Zr5HfN5 in C2/m, No. 12
functional: PBEsol
unit cell volume: 281.6 Å³
number of atoms in the cell: 22

Al2NiSc in Cmcm, No. 63
functional: r2SCAN+rVV10
volume of the conventional unit cell: 250.2 Å³
number of atoms in the cell: 16